Computed values

a dielectric-dependent hybrid + SOC predicts that the β-Ga₂O₃/β-Al₀.₅In₀.₂₅Ga₁.₂₅O₃ interface, pseudomorphic on β-Ga₂O₃(010) has a barrier height for electrons going from β-Ga₂O₃ to β-Al₀.₅In₀.₂₅Ga₁.₂₅O₃ of 0.230 eV, a calculated energy gap of β-Ga₂O₃ of 5.04 eV and a calculated energy gap of β-Al₀.₅In₀.₂₅Ga₁.₂₅O₃ of 5.17 eV.